Task: estimate the DFT (r2SCAN) result for Ir₃Si in #140.
Answer: ΔHf -0.4 eV/atom
When it is measured, the formation enthalpy is -36.7 kcal/mol (298 K).